Q: What does r2SCAN+DMFT on the frontier bands at 600 K, paramagnetic give for BeCuO₂ (P4₂/mmc) (bands: r2scan, kelvin: 600)?
A: The paramagnetic gap from DMFT on the frontier bands is 3.8 eV and the long-lived local moment along one axis from paramagnetic DMFT on the frontier bands is 1 μB.